formula; symmetry; theory; density of states N(E) averaged over approximately EF ± 0.2 eV [states/eV per atom]
Zr2Nb2CB3; Cmmm; HSE06; 0.217